r²SCAN shifted to the HSE06 gap run on monoclinic K₆HF₅ (C2/m) finished: onset of direct absorption at 1 per μm = 5.99 eV, calculated onset above band gap = 0.18 eV, onset of direct absorption at 10 per μm = 6.06 eV, direct absorption at 589 nm = 0.00 per μm, efficiency of an ideal solar cell 0.5 μm thick by direct absorption = 0.0 %
r²SCAN shifted to the HSE06 gap run on SrCa(O2)2 (C2/m) finished: onset of direct absorption at 1 per μm = 4.59 eV, calculated onset above band gap = 0.19 eV, onset of direct absorption at 10 per μm = 6.33 eV, direct absorption at 589 nm = 0.00 per μm, efficiency of an ideal solar cell 0.5 μm thick by direct absorption = 0.0 %
r²SCAN+rVV10 shifted to the HSE06 gap run on monoclinic C₁₀H₁₀N₈O₆S (C2/c) finished: onset of direct absorption at 1 per μm = 4.32 eV, calculated onset above band gap = 0.05 eV, onset of direct absorption at 10 per μm = 4.41 eV, direct absorption at 589 nm = 0.00 per μm, efficiency of an ideal solar cell 0.5 μm thick by direct absorption = 0.0 %
r²SCAN+U+rVV10 shifted to the HSE06 gap run on monoclinic TiMn₂O₆ (C2/m) finished: onset of direct absorption at 1 per μm = 3.73 eV, calculated onset above band gap = 0.35 eV, onset of direct absorption at 10 per μm = 3.74 eV, direct absorption at 589 nm = 0.00 per μm, efficiency of an ideal solar cell 0.5 μm thick by direct absorption = 0.4 %
r²SCAN shifted to the HSE06 gap run on melilite-type ZnCa₂Si₂O₇ finished: onset of direct absorption at 1 per μm = 6.34 eV, calculated onset above band gap = 0.42 eV, onset of direct absorption at 10 per μm = 7.43 eV, direct absorption at 589 nm = 0.00 per μm, efficiency of an ideal solar cell 0.5 μm thick by direct absorption = 0.0 %
r²SCAN+rVV10 shifted to the HSE06 gap run on tetragonal Li₂CsSbS₄ (I4̄2m) finished: onset of direct absorption at 1 per μm = 3.66 eV, calculated onset above band gap = 0.38 eV, onset of direct absorption at 10 per μm = 3.80 eV, direct absorption at 589 nm = 0.00 per μm, efficiency of an ideal solar cell 0.5 μm thick by direct absorption = 0.7 %
r²SCAN shifted to the HSE06 gap run on monoclinic NaAuS₂O₈ (P2₁/c) finished: onset of direct absorption at 1 per μm = 3.60 eV, calculated onset above band gap = 0.08 eV, onset of direct absorption at 10 per μm = 3.81 eV, direct absorption at 589 nm = 0.00 per μm, efficiency of an ideal solar cell 0.5 μm thick by direct absorption = 0.9 %
r²SCAN shifted to the HSE06 gap run on monoclinic PaYBa₂O₆ (C2/m) finished: onset of direct absorption at 1 per μm = 6.11 eV, calculated onset above band gap = 0.66 eV, onset of direct absorption at 10 per μm = 6.32 eV, direct absorption at 589 nm = 0.00 per μm, efficiency of an ideal solar cell 0.5 μm thick by direct absorption = 0.0 %
r²SCAN+rVV10 shifted to the HSE06 gap run on tetragonal ZrCs₂IBr₅ (I4mm) finished: onset of direct absorption at 1 per μm = 3.25 eV, calculated onset above band gap = 0.03 eV, onset of direct absorption at 10 per μm = 3.61 eV, direct absorption at 589 nm = 0.00 per μm, efficiency of an ideal solar cell 0.5 μm thick by direct absorption = 2.5 %
r²SCAN+rVV10 shifted to the HSE06 gap run on monoclinic C₃H₆BiN₉O (P2₁/c) finished: onset of direct absorption at 1 per μm = 3.75 eV, calculated onset above band gap = 0.13 eV, onset of direct absorption at 10 per μm = 4.18 eV, direct absorption at 589 nm = 0.00 per μm, efficiency of an ideal solar cell 0.5 μm thick by direct absorption = 0.4 %
r²SCAN+U shifted to the HSE06 gap run on orthorhombic U₂O₉P₂ (Cmce) finished: onset of direct absorption at 1 per μm = 3.62 eV, calculated onset above band gap = 0.07 eV, onset of direct absorption at 10 per μm = 5.96 eV, direct absorption at 589 nm = 0.00 per μm, efficiency of an ideal solar cell 0.5 μm thick by direct absorption = 0.7 %
r²SCAN+rVV10 shifted to the HSE06 gap run on hexagonal CsMgPO₄·6H₂O (P6₃mc) finished: onset of direct absorption at 1 per μm = 8.05 eV, calculated onset above band gap = 1.24 eV, onset of direct absorption at 10 per μm = 8.48 eV, direct absorption at 589 nm = 0.00 per μm, efficiency of an ideal solar cell 0.5 μm thick by direct absorption = 0.0 %